{"formula": "SrZnAsF", "sg": "P4/nmm", "case": "O on F's site", "xc": "r2SCAN with HSE06 band edges", "(0/1-) thermodynamic transition level above the valence band edge [eV]": 0.04, "(0/1-) thermodynamic transition level below the conduction band edge [eV]": 1.46}
{"formula": "tetragonal Ba4Hf3O10", "sg": "I4/mmm", "case": "H in an interstitial position", "xc": "DFT-HSE06", "(1+/1-) thermodynamic transition level above the valence band edge [eV]": 3.33, "(1+/1-) thermodynamic transition level below the conduction band edge [eV]": 1.85}